{"compound": "RuSiP3O11", "space_group": "R-3c", "method": "r2SCAN", "vibrational free energy (50 K) [meV/atom]": 101, "vibrational free energy (100 K) [meV/atom]": 100, "vibrational free energy (200 K) [meV/atom]": 94, "vibrational free energy (298 K) [meV/atom]": 82, "vibrational free energy (600 K) [meV/atom]": 16, "vibrational free energy (1000 K) [meV/atom]": -121}
{"compound": "Ti6Ge5", "space_group": "Ibam", "method": "r2SCAN", "highest mode slope [cm-1/GPa]": 4.3, "highest mode Gruneisen parameter": 1.57, "least Gruneisen parameter of modes from 50 cm-1": 0.7, "bulk modulus [GPa]": 138}
{"compound": "Ag4Bi2O5", "space_group": "Pnna", "method": "r2SCAN", "vibrational free energy (50 K) [meV/atom]": 41, "vibrational free energy (100 K) [meV/atom]": 36, "vibrational free energy (200 K) [meV/atom]": 15, "vibrational free energy (298 K) [meV/atom]": -15, "vibrational free energy (600 K) [meV/atom]": -148, "vibrational free energy (1000 K) [meV/atom]": -383}
{"compound": "ScSiTe3", "space_group": "P-31m", "method": "r²SCAN+rVV10", "mean electron effective mass [m_e]": 0.66}
{"compound": "Rb2MnTe2", "space_group": "Ibam", "method": "r²SCAN+rVV10", "log moment slope with log volume": 0.10, "hydrostatic bulk modulus [GPa]": 19.4}
{"compound": "(301) Mg8Ga surface", "space_group": "I4/mmm", "system": "terminated by Mg8Ga over Mg8Ga", "method": "r2SCAN", "work function [eV]": 3.83}
{"compound": "a-Si-Y-O-N (cation ratio Si:Y = 94:6, N/(N+O) = 0.48)", "method": "r²SCAN+rVV10", "remark": "a learned potential made the glass; this method failed its lab check; its conductivities tend to be low", "Allen-Feldman thermal conductivity (100 K) [W/(m K)]": 0.422, "Allen-Feldman thermal conductivity (150 K) [W/(m K)]": 0.649, "Allen-Feldman thermal conductivity (200 K) [W/(m K)]": 0.820, "Allen-Feldman thermal conductivity (250 K) [W/(m K)]": 0.950, "Allen-Feldman thermal conductivity (400 K) [W/(m K)]": 1.18, "Allen-Feldman thermal conductivity (500 K) [W/(m K)]": 1.27}
{"compound": "Sn2SbTe2", "space_group": "R-3m", "method": "r²SCAN+rVV10", "net magnetic moment [μB/atom]": 0.00}
{"compound": "MgZr4Ag", "space_group": "P4/mmm", "method": "r2SCAN", "states at the Fermi level [per eV per atom]": 0.78}
{"compound": "ordered Ba0.5Ca0.5Y2O4", "space_group": "F-43m", "method": "HSE06", "calculated band gap [eV]": 5.25}
{"compound": "Sr3Ca2LuAlSn5O18", "space_group": "P21/m", "system": "(10-1) surface", "method": "r2SCAN", "surface energy [J/m2]": 1.14}
{"compound": "TiPtPd2", "space_group": "Cmcm", "system": "at the lattice parameters of TiPtNi2", "method": "LDA", "density of states within about 0.2 eV of the Fermi level [states/eV per atom]": 0.333}